Calculated properties

crystal & symmetry & case & theory & result \\
\hline
orthorhombic Rh2PdCdO6 & Cmmm & - & r2SCAN & nearest neighbours (Rh–O) 1.97 Å; nearest neighbours (Pd–O) 1.98 Å; nearest neighbours (Cd–O) 2.33 Å \\
Cr4NiGaC2 & P-6m2 & +1.5% uniaxial strain along [11-20] & r2SCAN & mean transverse strain -0.383 % \\
olivine-type Mg2GeS4 & - & V_Mg defect, 4c site (0.23, 0.25, 0.5) & HSE06 & transition level above valence band (0/-2) 1.34 eV; transition level below conduction band (0/-2) 2.16 eV \\
tetragonal Ti4LaSr2NaO12 & P-42m & - & r2SCAN & distance to the next valence band 0.25 eV \\
monoclinic Al3Cr2Ta4C3 & C2/c & - & r2SCAN & net moment 0.0 μB/atom \\
orthorhombic ZnPb2MgTe4 & Pmm2 & - & WC & calculated smallest direct gap 0.691 eV \\
monoclinic RuAsTe & P21/c & - & HSE06 & calculated least direct gap 1.86 eV; calculated band gap with spin-orbit coupling 1.62 eV \\
rhombohedral GaInSc2O6 & R3 & R3 configuration, 33% heteroatomic pairs & MACE-MPA-0 (machine-learned potential) & energy relative to the R-3 order with 67% unlike pairs -19.66 meV/atom \\